We ran Boltzmann equation in r²SCAN on HfSn3O8 (Pmmm) (temperature: 300, grain: 20) and found that its directionally averaged lattice thermal conductivity κL at 300 K from the r2SCAN phonon BTE is 31.78 W/(m·K), its lattice contribution to the thermal conductivity along the least conducting axis at 300 K, calculated by solving the BTE with the r²SCAN functional is 24.79 W/(m·K), its κL,max/κL,min at 300 K (r2SCAN, BTE) is 1.79, its ⟨Γ/ω⟩ (phonon BTE, r2SCAN, 300 K) is 0.87 %, its proportion of κL due to wave-like phonon tunnelling at 300 K (Boltzmann equation, r2SCAN) is 1.09 % and its r²SCAN κl,avg at T = 300 K and grain size d = 20 nm is 9.4 W/(m·K).